| Compound | Space group | Method | Remark | Result |
|---|---|---|---|---|
| Mn2CoNi | I-4m2 | MEAM (force field) | - | unit cell volume 92.71 Å³; number of atoms in the cell 8 |
| F6 Mg1 Nb1 | Fm-3m, no. 225 | DFT (r2SCAN) | - | conventional cell volume (Z = 4) 496.3 Å³; volume per atom 15.51 Å³ |
| C21H16FN | P-1, no. 2 | r2SCAN+rVV10 | - | cell volume V (Z = 2) 728.5 Å³; volume per atom 9.340 Å³ |
| Ag3 Pt4 Sn1 | I4/mmm, no. 139 | MACE-MPA-0 (machine-learned potential) | - | unit cell volume (16 atoms) 270.2 Å³ |
| Cu3 Fe1 Pd12 | P4/mmm, no. 123 | DFT (r2SCAN) | - | volume of the conventional unit cell (Z = 1) 227.2 Å³ |
| LaMgSi | I4/mmm | DFT (r2SCAN) | - | cell volume V (Z = 4) 298.8 Å³ |
| As2 Co2 Eu1 | I4/mmm, no. 139 | DFT-PBEsol | - | unit cell volume (10 atoms) 160.0 Å³; volume per atom 16.00 Å³ |
| Li1 Te2 Y1 | P3m1, no. 156 | TM | - | unit cell volume 121.2 Å³; number of atoms in the cell 4 |
| ZrTaNbMoS8 | Pmm2 | SCAN+rVV10 | doubtful | unit cell volume 239.2 Å³; number of atoms in the cell 12 |
| LiSrCuCl5F | P1 | SevenNet-0 (machine-learned potential) | - | unit cell volume (Z = 1) 200.7 Å³; volume per atom 22.30 Å³ |
| Al1 Hf1 N2 Y1 | C2/m, no. 12 | BEEF-vdW | - | unit cell volume (20 atoms) 282.7 Å³ |
| Hf3ZrO8 | Amm2 | AM05 | - | volume of the conventional unit cell 263.9 Å³; number of formula units Z 2 |
| Li4V2MoWO8 | P-1 | DFT-PBEsol | - | cell volume 136.5 Å³; number of formula units Z 1; volume per atom 8.534 Å³ |
| CaMgScIn | F-43m | PET-OMAD-S (machine-learned potential) | - | cell volume V (16 atoms) 392.7 Å³ |
| Hg4 Mg8 S7 Se4 Te1 | P3m1, no. 156 | DFT-PBEsol | - | unit cell volume 608.6 Å³; number of atoms in the cell 24 |
| Hf1 Lu2 O6 Sr1 | R-3, no. 148 | DFT-PBEsol | - | unit cell volume (hexagonal axes, 30 atoms) 441.5 Å³ |